| Formula | Space group | Theory | Remark | Result |
|---|---|---|---|---|
| SrGeSe2 | #26 | r2SCAN with spin–orbit coupling | The undoped crystal's own electrons and holes change the coefficient by 10 μV/K or more up to 10¹⁸ per cm³ at 900 K, and the second set's often at heavier doping and lower temperature too. Those values hang on the gap, and on giving electrons and holes the same relaxation time. r2SCAN usually makes a gap too narrow. HSE06 gives these bands a gap of 1.07 eV | undoped conductivity over relaxation time (a, 600 K) 0.0012 ×10¹⁸ per Ω m s; undoped conductivity over relaxation time (a, 900 K) 0.044 ×10¹⁸ per Ω m s; undoped conductivity over relaxation time (b, 600 K) 0.00092 ×10¹⁸ per Ω m s; undoped conductivity over relaxation time (b, 900 K) 0.032 ×10¹⁸ per Ω m s; undoped conductivity over relaxation time (c, 600 K) 0.00060 ×10¹⁸ per Ω m s; undoped conductivity over relaxation time (c, 900 K) 0.019 ×10¹⁸ per Ω m s |
| SrCu2GeS4 | P3221 | r2SCAN with spin–orbit coupling | - | undoped conductivity over relaxation time (a, 900 K) 0.00069 ×10¹⁸ per Ω m s; undoped conductivity over relaxation time (c, 900 K) 0.00051 ×10¹⁸ per Ω m s |
| CdZnTeSe | #160 | HSE06 with spin–orbit coupling | - | undoped conductivity over relaxation time (a, 900 K) 0.00065 ×10¹⁸ per Ω m s; undoped conductivity over relaxation time (c, 900 K) 0.00060 ×10¹⁸ per Ω m s |
| Sb2AsSe2 | #12 | r2SCAN with spin–orbit coupling | The undoped crystal's own electrons and holes change the coefficient by 10 μV/K or more up to 10¹⁹ per cm³ at 300 K, up to 10¹⁹ at 600 K and up to 10²⁰ at 900 K, and the second set's often at heavier doping and lower temperature too. Those values, of which some even have their sign reversed, hang on the gap, and on giving electrons and holes the same relaxation time. r2SCAN usually makes a gap too narrow. HSE06 gives these bands a gap of 0.29 eV | undoped conductivity over relaxation time (third, 300 K) 0.060 ×10¹⁸ per Ω m s; undoped conductivity over relaxation time (third, 600 K) 0.51 ×10¹⁸ per Ω m s; undoped conductivity over relaxation time (third, 900 K) 1.6 ×10¹⁸ per Ω m s |
| Cu2CdSiSe3S | #8 | r2SCAN with spin–orbit coupling | The undoped crystal's own electrons and holes change the coefficient by 10 μV/K or more up to 10¹⁸ per cm³ at 900 K, and the second set's often at heavier doping and lower temperature too. Those values hang on the gap, and on giving electrons and holes the same relaxation time. r2SCAN usually makes a gap too narrow. HSE06 gives these bands a gap of 1.64 eV | undoped conductivity over relaxation time (600 K) 0.00093 ×10¹⁸ per Ω m s; undoped conductivity over relaxation time (900 K) 0.034 ×10¹⁸ per Ω m s |
| InTeS | #14 | HSE06 with spin–orbit coupling | - | undoped conductivity over relaxation time (third, 300 K) 0.00053 ×10¹⁸ per Ω m s; undoped conductivity over relaxation time (third, 600 K) 0.12 ×10¹⁸ per Ω m s; undoped conductivity over relaxation time (third, 900 K) 0.89 ×10¹⁸ per Ω m s |
| inverse perovskite Yb3PbO | - | r2SCAN with spin–orbit coupling | The undoped crystal's own electrons and holes change the coefficient by 10 μV/K or more up to 10²¹ per cm³ at 300 K, up to 10²¹ at 600 K and up to 10²¹ at 900 K, and the second set's often at heavier doping and lower temperature too. Those values, of which some even have their sign reversed, hang on the overlap, and on giving electrons and holes the same relaxation time. r2SCAN can close a real gap; The holes are so heavy that they may hop rather than move in bands, which the calculation assumes | undoped conductivity over relaxation time (300 K) 23 ×10¹⁸ per Ω m s; undoped conductivity over relaxation time (600 K) 46 ×10¹⁸ per Ω m s; undoped conductivity over relaxation time (900 K) 75 ×10¹⁸ per Ω m s |
| AsSe2 | C2/m | HSE06 with spin–orbit coupling | - | undoped conductivity over relaxation time (best conducting, 600 K) 0.00058 ×10¹⁸ per Ω m s; undoped conductivity over relaxation time (best conducting, 900 K) 0.034 ×10¹⁸ per Ω m s; undoped conductivity over relaxation time (second, 600 K) 0.00030 ×10¹⁸ per Ω m s; undoped conductivity over relaxation time (second, 900 K) 0.017 ×10¹⁸ per Ω m s; undoped conductivity over relaxation time (third, 600 K) 8.5e-05 ×10¹⁸ per Ω m s; undoped conductivity over relaxation time (third, 900 K) 0.0054 ×10¹⁸ per Ω m s |
| CuHg2AlTe4 | #31 | r2SCAN with spin–orbit coupling | The undoped crystal's own electrons and holes change the coefficient by 10 μV/K or more up to 10¹⁸ per cm³ at 600 K and up to 10¹⁹ at 900 K, and the second set's often at heavier doping and lower temperature too. Those values, of which some even have their sign reversed, hang on the gap, and on giving electrons and holes the same relaxation time. r2SCAN usually makes a gap too narrow. HSE06 gives these bands a gap of 0.80 eV | undoped conductivity over relaxation time (a, 900 K) 0.38 ×10¹⁸ per Ω m s; undoped conductivity over relaxation time (b, 600 K) 0.070 ×10¹⁸ per Ω m s; undoped conductivity over relaxation time (b, 900 K) 0.38 ×10¹⁸ per Ω m s |
| NdTe2 | #129 | r2SCAN with spin–orbit coupling | The undoped crystal's own electrons and holes change the coefficient by 10 μV/K or more up to 10²⁰ per cm³ at 300 K, up to 10²¹ at 600 K and up to 10²¹ at 900 K, and the second set's often at heavier doping and lower temperature too. Those values, of which some even have their sign reversed, hang on the overlap, and on giving electrons and holes the same relaxation time. r2SCAN can close a real gap | undoped conductivity over relaxation time (a, 300 K) 650 ×10¹⁸ per Ω m s; undoped conductivity over relaxation time (a, 600 K) 640 ×10¹⁸ per Ω m s; undoped conductivity over relaxation time (a, 900 K) 640 ×10¹⁸ per Ω m s; undoped conductivity over relaxation time (c, 300 K) 5.2 ×10¹⁸ per Ω m s; undoped conductivity over relaxation time (c, 600 K) 5.3 ×10¹⁸ per Ω m s; undoped conductivity over relaxation time (c, 900 K) 5.6 ×10¹⁸ per Ω m s |
| GeSb2Te4 | #160 | r2SCAN with spin–orbit coupling | The undoped crystal's own electrons and holes change the coefficient by 10 μV/K or more up to 10¹⁹ per cm³ at 300 K, up to 10²⁰ at 600 K and up to 10²⁰ at 900 K, and the second set's often at heavier doping and lower temperature too. Those values hang on the overlap, and on giving electrons and holes the same relaxation time. r2SCAN can close a real gap. HSE06 gives these bands no gap | undoped conductivity over relaxation time (300 K) 4.7 ×10¹⁸ per Ω m s; undoped conductivity over relaxation time (600 K) 6.0 ×10¹⁸ per Ω m s; undoped conductivity over relaxation time (900 K) 8.1 ×10¹⁸ per Ω m s |
| BaPt4As6 | C2/c | r2SCAN with spin–orbit coupling | The undoped crystal's own electrons and holes change the coefficient by 10 μV/K or more up to 10¹⁸ per cm³ at 600 K and up to 10¹⁹ at 900 K, and the second set's often at heavier doping and lower temperature too. Those values, of which some even have their sign reversed, hang on the gap, and on giving electrons and holes the same relaxation time. r2SCAN usually makes a gap too narrow. HSE06 gives these bands a gap of 0.64 eV | undoped conductivity over relaxation time (third, 300 K) 0.00028 ×10¹⁸ per Ω m s; undoped conductivity over relaxation time (third, 600 K) 0.064 ×10¹⁸ per Ω m s; undoped conductivity over relaxation time (third, 900 K) 0.49 ×10¹⁸ per Ω m s |
| BaAg2SiTe3Se | #1 | HSE06 with spin–orbit coupling | - | undoped conductivity over relaxation time (300 K) 2.1e-05 ×10¹⁸ per Ω m s; undoped conductivity over relaxation time (600 K) 0.012 ×10¹⁸ per Ω m s; undoped conductivity over relaxation time (900 K) 0.12 ×10¹⁸ per Ω m s |
| Zr3TiS8 | R-3m | HSE06 with spin–orbit coupling | - | undoped conductivity over relaxation time (900 K) 0.0047 ×10¹⁸ per Ω m s |
| PdSnS3 | #12 | HSE06 with spin–orbit coupling | - | undoped conductivity over relaxation time (900 K) 3e-05 ×10¹⁸ per Ω m s |
| erniggliite (Tl2SnAs2S6) | - | r2SCAN with spin–orbit coupling | The undoped crystal's own electrons and holes change the coefficient by 10 μV/K or more up to 10¹⁸ per cm³ at 900 K, and the second set's often at heavier doping and lower temperature too. Those values hang on the gap, and on giving electrons and holes the same relaxation time. r2SCAN usually makes a gap too narrow. HSE06 gives these bands a gap of 1.64 eV | undoped conductivity over relaxation time (a, 900 K) 0.0063 ×10¹⁸ per Ω m s; undoped conductivity over relaxation time (c, 900 K) 0.0034 ×10¹⁸ per Ω m s |
| Zr2TiSe6 | #12 | HSE06 with spin–orbit coupling | - | undoped conductivity over relaxation time (best conducting, 300 K) 0.00050 ×10¹⁸ per Ω m s; undoped conductivity over relaxation time (best conducting, 600 K) 0.13 ×10¹⁸ per Ω m s; undoped conductivity over relaxation time (best conducting, 900 K) 1.1 ×10¹⁸ per Ω m s; undoped conductivity over relaxation time (second, 300 K) 0.00046 ×10¹⁸ per Ω m s; undoped conductivity over relaxation time (second, 600 K) 0.12 ×10¹⁸ per Ω m s; undoped conductivity over relaxation time (second, 900 K) 1.0 ×10¹⁸ per Ω m s |
| Ge8Se7S | #2 | HSE06 with spin–orbit coupling | - | undoped conductivity over relaxation time (best conducting, 900 K) 0.0044 ×10¹⁸ per Ω m s; undoped conductivity over relaxation time (second, 900 K) 0.0023 ×10¹⁸ per Ω m s; undoped conductivity over relaxation time (third, 900 K) 0.0016 ×10¹⁸ per Ω m s |
| Sr8Cu3In4N5 | Immm | r2SCAN with spin–orbit coupling | The undoped crystal's own electrons and holes change the coefficient by 10 μV/K or more up to 10²⁰ per cm³ at 300 K, up to 10²⁰ at 600 K and up to 10²¹ at 900 K, and the second set's often at heavier doping and lower temperature too. Those values, of which some even have their sign reversed, hang on the overlap, and on giving electrons and holes the same relaxation time. r2SCAN can close a real gap | undoped conductivity over relaxation time (a, 300 K) 240 ×10¹⁸ per Ω m s; undoped conductivity over relaxation time (a, 600 K) 260 ×10¹⁸ per Ω m s; undoped conductivity over relaxation time (a, 900 K) 270 ×10¹⁸ per Ω m s; undoped conductivity over relaxation time (b, 300 K) 4.0 ×10¹⁸ per Ω m s; undoped conductivity over relaxation time (b, 600 K) 4.3 ×10¹⁸ per Ω m s; undoped conductivity over relaxation time (b, 900 K) 4.7 ×10¹⁸ per Ω m s |
| P | #164 | HSE06 with spin–orbit coupling | - | undoped conductivity over relaxation time (600 K) 0.0077 ×10¹⁸ per Ω m s; undoped conductivity over relaxation time (900 K) 0.18 ×10¹⁸ per Ω m s |
| HgZnSe2 | #8 | HSE06 with spin–orbit coupling | - | undoped conductivity over relaxation time (best conducting, 600 K) 0.00094 ×10¹⁸ per Ω m s; undoped conductivity over relaxation time (best conducting, 900 K) 0.027 ×10¹⁸ per Ω m s; undoped conductivity over relaxation time (second, 600 K) 0.00081 ×10¹⁸ per Ω m s; undoped conductivity over relaxation time (second, 900 K) 0.024 ×10¹⁸ per Ω m s; undoped conductivity over relaxation time (third, 600 K) 0.00076 ×10¹⁸ per Ω m s; undoped conductivity over relaxation time (third, 900 K) 0.023 ×10¹⁸ per Ω m s |
| Ca2ZnN2 | #139 | r2SCAN with spin–orbit coupling | The undoped crystal's own electrons and holes change the coefficient by 10 μV/K or more up to 10¹⁹ per cm³ at 900 K, and the second set's often at heavier doping and lower temperature too. Those values hang on the gap, and on giving electrons and holes the same relaxation time. r2SCAN usually makes a gap too narrow. HSE06 gives these bands a gap of 1.63 eV | undoped conductivity over relaxation time (600 K) 0.0010 ×10¹⁸ per Ω m s; undoped conductivity over relaxation time (900 K) 0.043 ×10¹⁸ per Ω m s |
| AgZnGaSe3 | #8 | HSE06 with spin–orbit coupling | - | undoped conductivity over relaxation time (900 K) 0.0064 ×10¹⁸ per Ω m s |
| CuScZrS4 | #74 | HSE06 with spin–orbit coupling | - | undoped conductivity over relaxation time (600 K) 0.0030 ×10¹⁸ per Ω m s; undoped conductivity over relaxation time (900 K) 0.063 ×10¹⁸ per Ω m s |